Simulation summary

With r2SCAN, we obtain for RbYbO2 (rubidium ytterbium oxide) (R-3m, no. 166) a vibrational entropy (50 K) of 11.6 J/(mol K), a vibrational entropy (100 K) of 36.4 J/(mol K), a vibrational entropy (200 K) of 79.6 J/(mol K), a vibrational entropy (298 K) of 112.4 J/(mol K), a vibrational entropy (600 K) of 177.2 J/(mol K) and a vibrational entropy (1000 K) of 226.8 J/(mol K).

With PBEsol+DMFT, we obtain for the Nb-Ir compound NbIr7 (Fm-3m, no. 225) (on the lattice of ZrIr7) an electronic heat capacity coefficient γ of 15.576 mJ/(mol K²).

With r2SCAN, we obtain for CaZrP2 (calcium zirconium phosphide) (R-3m, no. 166) a lowest optical phonon at the zone centre (negative if imaginary) of 142.1 cm⁻¹, a mean linear thermal expansion coefficient at 300 K of 9.999 10⁻⁶/K, a thermal expansion coefficient across the c axis at 300 K of 10.03 10⁻⁶/K, a thermal expansion coefficient along the c axis at 300 K of 9.945 10⁻⁶/K, a mean Grüneisen parameter at 300 K of 1.462 and a heat capacity at constant pressure at 300 K of 91.80 J/(mol K).

With r²SCAN+U, we obtain for ZnFe(PO4)2 (P21/m, no. 11) an energy above hull of 101 meV/atom, a states at Fermi level of 0.25 per eV per atom, an unenhanced Sommerfeld coefficient of 7.0 mJ/(mol K²) and a density of 3.78 g/cm³.

Calculations on the Ta-Nb-Pd compound TaNbPd (P4/nmm, no. 129) with PBEsol+DMFT yield an electronic heat capacity coefficient γ of 5.487 mJ/(mol K²).

With r²SCAN+rVV10, we obtain for (Al2O3)0.408(SiO2)0.31(SrO)0.282 glass (remark: a learned potential made the glass) a vibrational entropy at 300 K of 1.96 k_B per atom and a zero-point energy of 87.7 meV/atom.

Calculations on NaAu2 (Fd-3m) with r2SCAN yield an energy above hull of 0.0 meV/atom, a cohesive energy of 3.03 eV/atom, a states at Fermi level of 0.25 per eV per atom, an unenhanced Sommerfeld coefficient of 1.77 mJ/(mol K²), a density of 11.46 g/cm³ and a formation energy with spin-orbit coupling of -0.390 eV/atom.

With r²SCAN, harmonic, we obtain for the Sc-Tc-Cu compound Sc2TcCu (Fm-3m, no. 225) a ratio of the lowest phonon gap's upper edge to its lower (1 if there is no gap) by r2SCAN of 1, a zero-point energy by r2SCAN of 31.9 meV per atom and a vibrational entropy at 298 K by r2SCAN of 128.4 J/(mol K).